DFT results

| Compound | Space group | Functional | Unit cell volume (64 atoms) [Å³] |
|---|---|---|---|
| Bi$_{2}$GeS$_{5}$ | Pbca | r²SCAN+rVV10 | 1556 |